First-principles data

Q: What does r2SCAN+U give for Nd8MnCr7O24 (neodymium manganese chromium oxide) (P-1) (remark: 4f levels left out)?
A: The computed energy band gap is 0.9 eV.

Task: estimate the HSE06 result for orthorhombic PtSi (Pnma) (+2.25% shear strain between [010] and [100]).
Answer: computed energy band gap 0.0 eV
As measured, unstrained PtSi (B31, Pnma) has a band gap of 0 eV (a metal, no gap).

Q: What does r2SCAN+U give for MnTl2GeF6 (Fm-3m)?
A: The computed energy band gap is 2.6 eV.

Task: estimate the r2SCAN result for KTbP2O7·2H2O (P2_1/c) (remark: 4f levels left out).
Answer: computed energy band gap 5.8 eV

Q: What does HSE06 give for MgHPO3·6H2O (R3)?
A: The computed energy band gap is 7.5 eV.